magnesium manganese iron oxide (Mg14MnFeO16) in Pmmm, orthorhombic by HSE06 → theoretical band gap 3.43 eV
Ta on InGaAs2(001) by r²SCAN → interface energy 0.17 J/m²
intermetallic WMn5 in F-43m, cubic by r²SCAN → field gradient Vzz (W) -6.05 ×10²¹ V/m², field gradient's asymmetry (W) 0.00
Sr2CaAsN in Imma, electrons by HSE06 with spin–orbit coupling → Seebeck coefficient at 900 K (doping 1e+18 per cm³) -470 μV/K, Seebeck coefficient at 900 K (doping 1e+19 per cm³) -278 μV/K, Seebeck coefficient at 900 K (doping 1e+20 per cm³) -125 μV/K
zinc nickel manganese oxide (ZnNiMnO4) in P4122, tetragonal by r²SCAN+U and HSE06 → largest longitudinal e 0.00 C/m², largest longitudinal d 0.0 pC/N, largest shear d 0.1 pC/N, size of hydrostatic d 0.0 pC/N, largest longitudinal g 0.0 mV m/N, largest thickness coupling k2 0.0 %
ZnInGaTeSe3 in P1 by HSE06 → electronic permittivity 6.90, refractive index 2.63, birefringence 0.035, reflectance below the gap 0.201, electronic polarisability 30.0 Å³ per formula unit
KCa(NH2)3 in P21/c by r²SCAN → hole mass (along c) 0.87 m_e, hole mass (along b) 5.8 m_e, hole mass (normal to the bc plane) 17 m_e
indium manganese cadmium fluoride (In2MnCdF6) in Fm-3m, cubic, in the unit cell of In2MnZnF6 by MACE-MPA-0 (machine-learned potential) (remark: without LO-TO splitting) → highest zone-center phonon 511 cm⁻¹
Nb3Te0.25Au0.75 in Pm-3n, random alloy by r²SCAN → formation energy -0.14 eV per atom
intermetallic TaNiCo4 in F-43m, cubic by PBEsol → density of states within about 0.2 eV of the Fermi level 1.720 states/eV per atom, spin polarisation near the Fermi level -66.03 %, largest spin moment on one atom 0.966 μB
Sr3In3Sn8 in Immm by r²SCAN → states at the Fermi level per eV per atom of its element (Sr 4d) 0.34, states at the Fermi level per eV per atom of its element (In 5s) 0.15, states at the Fermi level per eV per atom of its element (In 5p) 0.25, states at the Fermi level per eV per atom of its element (Sn 5s) 0.092, states at the Fermi level per eV per atom of its element (Sn 5p) 0.39
titanium copper carbide (Ti8CuC4) in C2/m, monoclinic by r²SCAN → resistivity times mean free path along worst axis 32.5 ×10⁻¹⁶ Ω m²